Computed values

Task: estimate the DFT-PBE result for tetragonal CsRhGe [P4/nmm, no. 129].
Answer: unit-cell volume (Z = 2) 222.6 Å³

Task: estimate the DFT-r2SCAN result for orthorhombic Mg₂CdSe₂Te [Cmc2₁, no. 36].
Answer: volume of the conventional unit cell (24 atoms) 700.1 Å³

Q: What does DFT-r2SCAN give for orthorhombic Zr₆Co₆LiNi₂ [Immm, no. 71]?
A: The conventional cell volume is 453.3 Å³ and the number of atoms in the cell is 30.

Q: What does DFT-r2SCAN give for Y2Ga2Al3As7 [R3m]?
A: The volume of the conventional unit cell (hexagonal axes, Z = 3) is 1077 Å³.

Q: What does r2SCAN+rVV10 give for ScGeSe3 [P-31m]?
A: The cell volume is 249.7 Å³, the number of formula units Z is 2 and the volume per atom is 24.97 Å³.

Q: What does PBEsol+D3 give for trigonal Se [P3₁21, no. 152] (remark: doubtful: it relaxed to a cell whose proportions differ from the given one's by over 8%)?
A: The unit-cell volume (3 atoms) is 68.86 Å³.

Task: estimate the r2SCAN+SOC result for orthorhombic In₂GaBSb₄ [Pmm2, no. 25].
Answer: volume of the conventional unit cell (Z = 1) 230.8 Å³

Q: What does SevenNet-l3i5 (machine-learned potential) give for hexagonal RbAlSiO₄ [P6₃, no. 173]?
A: The unit cell volume (14 atoms) is 219.4 Å³.